Simulation summary

With DFT (PBEsol), we obtain for Ni5V [Cmmm, no. 65] an electronic density of states near the Fermi level (within about 0.2 eV) of 1.081 states/eV per atom.
Calculations on Ru3NbSi2 [P4/mmm, no. 123] with hybrid DFT (HSE06) yield an electronic density of states near the Fermi level (within about 0.2 eV) of 0.415 states/eV per atom.
Calculations on cubic Laves phase Pd2Sr [Fd-3m, no. 227] with hybrid DFT (HSE06) yield an electronic density of states near the Fermi level (within about 0.2 eV) of 0.303 states/eV per atom.
Calculations on Ba2Au4Zn3Ga [P-4m2] with hybrid DFT (HSE06) yield an electronic density of states near the Fermi level (within about 0.2 eV) of 0.322 states/eV per atom.
With optB88-vdW, we obtain for Pb3Ag2 [P63/mmc, no. 194] an electronic density of states near the Fermi level (within about 0.2 eV) of 0.465 states/eV per atom.
With hybrid DFT (HSE06), we obtain for In3Co2Nb3 [P-62m, no. 189] an electronic density of states near the Fermi level (within about 0.2 eV) of 0.306 states/eV per atom, a spin polarization P close to the Fermi level of 31.09 % and a highest spin magnetic moment among all atomic sites of 1.625 μ_B.
With hybrid DFT (HSE06), we obtain for YNiLiSi2 [I-4m2] an electronic density of states near the Fermi level (within about 0.2 eV) of 0.329 states/eV per atom, an arithmetic mean of the Voigt and Reuss shear moduli of 70.61 GPa, an isotropic Young's modulus in the Voigt–Reuss–Hill (VRH) scheme of 172.6 GPa, a C11 of 194.2 GPa, a C12 of 53.16 GPa and a C13 of 69.27 GPa.
With hybrid DFT (HSE06), we obtain for a (10-10)-oriented slab of NiTi6As2 (around 12 Å in thickness, indices relative to the ordered structure's axes, outermost Ti exchanged for Hf) an electronic density of states near the Fermi level (within about 0.2 eV) of 0.449 states/eV per atom, a spin polarization P close to the Fermi level of -0.79 % and a highest spin magnetic moment among all atomic sites of 0.465 μ_B.
Calculations on IrAgCu3 [Cm] with SOGGA11 yield an electronic density of states near the Fermi level (within about 0.2 eV) of 0.569 states/eV per atom.
Calculations on SnPdTe4 [C2/m, no. 12] (in the PdSnSe4 lattice) with rVV10 yield an electronic density of states near the Fermi level (within about 0.2 eV) of 0.500 states/eV per atom.
With DFT (PBEsol), we obtain for the (010) surface plane of Sn4RhLa2 [Amm2, no. 38] (11.5 Å thick film) (remark: doubtful: the cell's symmetry or starting geometry may have kept it from a lower structure) an electronic density of states near the Fermi level (within about 0.2 eV) of 0.767 states/eV per atom.
Calculations on Co2BaGe2 [I4/mmm, no. 139] with WC yield an electronic density of states near the Fermi level (within about 0.2 eV) of 0.390 states/eV per atom.